Crystal  Symmetry  Method  Result
AlAs0.9375Sb0.0625/GaAs0.875Sb0.125 on InP(001)  -  HSE06 + spin-orbit coupling  conduction-band edge of the second layer above that of the first layer -0.403 eV; valence-band edge of the first layer above that of the second layer -0.587 eV; calculated band gap E$_g$ of the first layer 1.56 eV; calculated band gap E$_g$ of the second layer 0.569 eV
Sc5Te2  Cmcm  r2SCAN meta-GGA  per-atom electron population of the occupied Sc(3d) states 2.1; mean energy of the filled scandium 3d states measured from the Fermi level -1.43 eV; per-atom electron population of the occupied Te(5s) states 1.7; mean energy of the filled tellurium 5s states measured from the Fermi level -13.06 eV; per-atom electron population of the occupied Te(5p) states 4.5; mean energy of the filled tellurium 5p states measured from the Fermi level -4.87 eV
B1 CaPo  -  GW (G0W0 from r2SCAN)  calculated E$_{gap}$ 2.87 eV
FeGa(BO$_3$)$_2$  R-3  r2SCAN+U  shear modulus G 110 GPa; Young modulus 280 GPa; Poisson's ratio 0.27; mass density 4.59 g/cm³; B 199 GPa; elastic anisotropy (universal index) 0.47